DFT results

Ba2Cu3AuSb4 [P-4m2]
functional: DFT-r2SCAN
volume-specific absorption cross-section σ_abs/V of a small sphere in H₂O (400–700 nm): 14 μm²/μm³
volume-specific absorption cross-section σ_abs/V of a small sphere in H₂O (700–1350 nm): 10 μm²/μm³

SrZnSi2 [Cmcm]
functional: DFT-r2SCAN
volume-specific absorption cross-section σ_abs/V of a small sphere in H₂O (400–700 nm): 17 μm²/μm³
volume-specific absorption cross-section σ_abs/V of a small sphere in H₂O (700–1350 nm): 4.9 μm²/μm³

Rb2Al2SnSi [P4mm]
functional: DFT-r2SCAN
volume-specific absorption cross-section σ_abs/V of a small sphere in H₂O (400–700 nm): 9.0 μm²/μm³
volume-specific absorption cross-section σ_abs/V of a small sphere in H₂O (700–1350 nm): 4.0 μm²/μm³

Ba3Pd3Sn [Cmcm]
functional: DFT-r2SCAN
volume-specific absorption cross-section σ_abs/V of a small sphere in H₂O (400–700 nm): 24 μm²/μm³
volume-specific absorption cross-section σ_abs/V of a small sphere in H₂O (700–1350 nm): 7.8 μm²/μm³

Zr3NiBi [P2_1/m]
functional: DFT-r2SCAN
volume-specific absorption cross-section σ_abs/V of a small sphere in H₂O (400–700 nm): 14 μm²/μm³
volume-specific absorption cross-section σ_abs/V of a small sphere in H₂O (700–1350 nm): 5.8 μm²/μm³

NiRhAl2 [P4/mmm]
functional: DFT-r2SCAN
volume-specific absorption cross-section σ_abs/V of a small sphere in H₂O (400–700 nm): 24 μm²/μm³
volume-specific absorption cross-section σ_abs/V of a small sphere in H₂O (700–1350 nm): 7.2 μm²/μm³

Nb3WMo2 [Imma]
functional: DFT-r2SCAN
volume-specific absorption cross-section σ_abs/V of a small sphere in H₂O (400–700 nm): 12 μm²/μm³
volume-specific absorption cross-section σ_abs/V of a small sphere in H₂O (700–1350 nm): 3.8 μm²/μm³

Hf4Zn2Al5 [P2/m]
functional: DFT-r2SCAN
volume-specific absorption cross-section σ_abs/V of a small sphere in H₂O (400–700 nm): 13 μm²/μm³
volume-specific absorption cross-section σ_abs/V of a small sphere in H₂O (700–1350 nm): 4.7 μm²/μm³

SrY2InO [P4/mmm]
functional: DFT-r2SCAN
volume-specific absorption cross-section σ_abs/V of a small sphere in H₂O (400–700 nm): 22 μm²/μm³
volume-specific absorption cross-section σ_abs/V of a small sphere in H₂O (700–1350 nm): 3.8 μm²/μm³

HfGa [Pbcm]
functional: DFT-r2SCAN
volume-specific absorption cross-section σ_abs/V of a small sphere in H₂O (400–700 nm): 14 μm²/μm³
volume-specific absorption cross-section σ_abs/V of a small sphere in H₂O (700–1350 nm): 4.4 μm²/μm³

La2Rh3 [Fdd2]
functional: DFT-r2SCAN
volume-specific absorption cross-section σ_abs/V of a small sphere in H₂O (400–700 nm): 12 μm²/μm³
volume-specific absorption cross-section σ_abs/V of a small sphere in H₂O (700–1350 nm): 3.6 μm²/μm³

MgRhIn3 [Cmcm]
functional: DFT-r2SCAN
volume-specific absorption cross-section σ_abs/V of a small sphere in H₂O (400–700 nm): 14 μm²/μm³
volume-specific absorption cross-section σ_abs/V of a small sphere in H₂O (700–1350 nm): 3.5 μm²/μm³

Y2CuSi3 [Fmmm]
functional: DFT-r2SCAN
volume-specific absorption cross-section σ_abs/V of a small sphere in H₂O (400–700 nm): 15 μm²/μm³
volume-specific absorption cross-section σ_abs/V of a small sphere in H₂O (700–1350 nm): 4.6 μm²/μm³

Pd4PtIn5 [P4/mmm]
functional: DFT-r2SCAN
volume-specific absorption cross-section σ_abs/V of a small sphere in H₂O (400–700 nm): 28 μm²/μm³
volume-specific absorption cross-section σ_abs/V of a small sphere in H₂O (700–1350 nm): 4.2 μm²/μm³

LaAg4Ga2 [Cmmm]
functional: DFT-r2SCAN
volume-specific absorption cross-section σ_abs/V of a small sphere in H₂O (400–700 nm): 25 μm²/μm³
volume-specific absorption cross-section σ_abs/V of a small sphere in H₂O (700–1350 nm): 5.4 μm²/μm³

Ni3PtAl4 [P4/mmm]
functional: DFT-r2SCAN
volume-specific absorption cross-section σ_abs/V of a small sphere in H₂O (400–700 nm): 20 μm²/μm³
volume-specific absorption cross-section σ_abs/V of a small sphere in H₂O (700–1350 nm): 8.3 μm²/μm³

Y3Si4 [Cmcm]
functional: DFT-r2SCAN
volume-specific absorption cross-section σ_abs/V of a small sphere in H₂O (400–700 nm): 13 μm²/μm³
volume-specific absorption cross-section σ_abs/V of a small sphere in H₂O (700–1350 nm): 4.0 μm²/μm³

Y2Cu3Ga6 [P-62m]
functional: DFT-r2SCAN
volume-specific absorption cross-section σ_abs/V of a small sphere in H₂O (400–700 nm): 12 μm²/μm³
volume-specific absorption cross-section σ_abs/V of a small sphere in H₂O (700–1350 nm): 5.9 μm²/μm³

La4IrTeS2 [P2/m]
functional: r²SCAN+rVV10
volume-specific absorption cross-section σ_abs/V of a small sphere in H₂O (400–700 nm): 10 μm²/μm³
volume-specific absorption cross-section σ_abs/V of a small sphere in H₂O (700–1350 nm): 13 μm²/μm³

SrNi2Sn [R-3m]
functional: DFT-r2SCAN
volume-specific absorption cross-section σ_abs/V of a small sphere in H₂O (400–700 nm): 27 μm²/μm³
volume-specific absorption cross-section σ_abs/V of a small sphere in H₂O (700–1350 nm): 8.4 μm²/μm³

CoSnSb [F-43m]
functional: DFT-r2SCAN
volume-specific absorption cross-section σ_abs/V of a small sphere in H₂O (400–700 nm): 11 μm²/μm³
volume-specific absorption cross-section σ_abs/V of a small sphere in H₂O (700–1350 nm): 5.9 μm²/μm³

Sr8Al [I4/mmm]
functional: DFT-r2SCAN
volume-specific absorption cross-section σ_abs/V of a small sphere in H₂O (400–700 nm): 51 μm²/μm³
volume-specific absorption cross-section σ_abs/V of a small sphere in H₂O (700–1350 nm): 8.2 μm²/μm³

YScPtAg [P4mm]
functional: DFT-r2SCAN
volume-specific absorption cross-section σ_abs/V of a small sphere in H₂O (400–700 nm): 31 μm²/μm³
volume-specific absorption cross-section σ_abs/V of a small sphere in H₂O (700–1350 nm): 8.0 μm²/μm³

Ca2AuAl7 [P-4m2]
functional: DFT-r2SCAN
volume-specific absorption cross-section σ_abs/V of a small sphere in H₂O (400–700 nm): 9.9 μm²/μm³
volume-specific absorption cross-section σ_abs/V of a small sphere in H₂O (700–1350 nm): 4.7 μm²/μm³

Ir2Pt [Immm]
functional: DFT-r2SCAN
volume-specific absorption cross-section σ_abs/V of a small sphere in H₂O (400–700 nm): 7.5 μm²/μm³
volume-specific absorption cross-section σ_abs/V of a small sphere in H₂O (700–1350 nm): 1.8 μm²/μm³

BaAu4In2 [I4/mmm]
functional: DFT-r2SCAN
volume-specific absorption cross-section σ_abs/V of a small sphere in H₂O (400–700 nm): 18 μm²/μm³
volume-specific absorption cross-section σ_abs/V of a small sphere in H₂O (700–1350 nm): 3.7 μm²/μm³

TiTaNb2Mo [P2_1/m]
functional: DFT-r2SCAN
volume-specific absorption cross-section σ_abs/V of a small sphere in H₂O (400–700 nm): 13 μm²/μm³
volume-specific absorption cross-section σ_abs/V of a small sphere in H₂O (700–1350 nm): 4.1 μm²/μm³

SrMgPd2Ge2 [P-3m1]
functional: DFT-r2SCAN
volume-specific absorption cross-section σ_abs/V of a small sphere in H₂O (400–700 nm): 33 μm²/μm³
volume-specific absorption cross-section σ_abs/V of a small sphere in H₂O (700–1350 nm): 4.7 μm²/μm³

La2YMg9 [R-3m]
functional: DFT-r2SCAN
volume-specific absorption cross-section σ_abs/V of a small sphere in H₂O (400–700 nm): 19 μm²/μm³
volume-specific absorption cross-section σ_abs/V of a small sphere in H₂O (700–1350 nm): 5.1 μm²/μm³

Mg6AgGa2 [C2/m]
functional: DFT-r2SCAN
volume-specific absorption cross-section σ_abs/V of a small sphere in H₂O (400–700 nm): 6.6 μm²/μm³
volume-specific absorption cross-section σ_abs/V of a small sphere in H₂O (700–1350 nm): 1.7 μm²/μm³

ScRh4CuGa2 [P4/mmm]
functional: DFT-r2SCAN
volume-specific absorption cross-section σ_abs/V of a small sphere in H₂O (400–700 nm): 13 μm²/μm³
volume-specific absorption cross-section σ_abs/V of a small sphere in H₂O (700–1350 nm): 5.4 μm²/μm³

Ca2RhGe2 [P4/mbm]
functional: DFT-r2SCAN
volume-specific absorption cross-section σ_abs/V of a small sphere in H₂O (400–700 nm): 16 μm²/μm³
volume-specific absorption cross-section σ_abs/V of a small sphere in H₂O (700–1350 nm): 4.1 μm²/μm³